First-principles data

With r2SCAN+DMFT at 600 K with a fixed double counting, we obtain for CoPd (P4/mmm) (double counting: fixed, bands: r2scan, kelvin: 600) a magnetic ions' share of the states at the poorer edge of the gap by DMFT, taken as 0 if there is no gap or a wide band sets it of 0.00 %.

Calculations on BaBi2O4 (C2/m) (at 3 GPa) with r2SCAN+D3(BJ) yield a volume of 17.5 Å³ per atom.

Calculations on α-VO(SO$_{4}$) (P4/n) with r2SCAN+U yield an energy above competing phases of 19 meV/atom.

With r²SCAN, we obtain for tetragonal NiPd$_{3}$Pt$_{12}$ (P4/mmm) a cohesive energy of 5.37 eV/atom, a density of 18.87 g/cm³ and a formation energy with spin-orbit coupling of -0.045 eV/atom.

Calculations on hexagonal MoNi$_{5}$ (P-62m) with r²SCAN yield a log moment slope with log volume of 10.9 and a hydrostatic bulk modulus of 242 GPa.

With HSEsol, we obtain for orthorhombic Pt$_{35}$SnS$_{36}$ (Pmm2) a net moment of 0.00 μB per atom.

Calculations on trigonal BaSiTeO$_{6}$ (P-31c) (at 300 K) with r²SCAN yield a median free path (heat carriers) of 28 nm, a median speed (heat carriers) of 2.8 km/s and a median lifetime (heat carriers) of 12 ps.

Calculations on PbI$_{2}$ monolayer on a Ti$_{3}$C$_{2}$Cl$_{2}$ electrode with r2SCAN+rVV10 with HSE06 band edges (remark: this method failed a lab check: a barrier's change between two contacts, against spectra) yield a hole barrier of 2.266 eV.

Calculations on orthorhombic K$_{2}$NaTlAs$_{2}$ (Ibam) with r2SCAN+rVV10 yield a mean electron mass of 0.65 electron masses.

With GGA-PBEsol, we obtain for orthorhombic InAl$_{2}$N$_{3}$ (Imm2) a volume of 11.9 Å³ per atom.

Calculations on monoclinic Cs$_{2}$Cd$_{2}$SnTe$_{4}$ (C2/m) with mTASK yield a calculated smallest direct gap of 1.883 eV.

With phonons alone in r2SCAN, at 300 K, we obtain for orthorhombic La$_{2}$Pt$_{3}$Si$_{5}$ (Ibam) a mean free path of electrons at 300 K in r2SCAN of 7.4 nm.

With HSE, we obtain for monoclinic AgRhBr$_{4}$ (C2/m) a calculated band gap of 1.37 eV.

Calculations on a $\mathrm{Ba_{Y}}$ center in monoclinic BaY$_{4}$Si$_{5}$O$_{17}$ (P2$_{1}$/m) (site 4f at 0.35 0.66 0.02) with r2SCAN with HSE06 band edges (remark: further charges may be stable) yield a zero phonon line (electron capture at charge 0) of 4.89 eV, a relaxation energy (electron capture at charge 0) of 1.32 eV, a mean phonon energy (electron capture at charge 0) of 73 meV, a lower bound on the Huang Rhys factor (electron capture at charge 0) of 18.1, a classical barrier to nonradiative capture (electron capture at charge 0) of 2.41 eV and an emission peak if radiative (electron capture at charge 0) of 3.57 eV.

With r²SCAN, we obtain for Li₃Mg₂S₆U (C2/m) a mean Bader charge (Li) of 0.91 e, a mean Bader charge (Mg) of 1.71 e, a mean Bader charge (U) of 2.19 e and a mean Bader charge (S) of -1.39 e.

Calculations on n-type conduction in orthorhombic BaTi$_{2}$O$_{5}$ (Pnma) with r2SCAN+SOC yield a Seebeck coefficient at 900 K (doping 1e+18 per cm³) of -748 μV/K, a Seebeck coefficient at 900 K (doping 1e+19 per cm³) of -550 μV/K, a Seebeck coefficient at 900 K (doping 1e+20 per cm³) of -352 μV/K and a Seebeck coefficient at 900 K (doping 1e+21 per cm³) of -164 μV/K.